Calculated properties

MnIrCoSn (F-43m) | HSE12s | cell volume V (Z = 4) 246.3 Å³ | volume per atom 15.39 Å³
SrBi2HfO6 (R3) | DFT-r2SCAN | unit cell volume (hexagonal axes, 30 atoms) 472.1 Å³
Zr3CN2 (P-3m1) | PBEsol+SOC | unit cell volume (6 atoms) 72.74 Å³
NbMoSe3Te (P3m1) | r2SCAN+rVV10 | cell volume 136.4 Å³ | number of atoms in the cell 6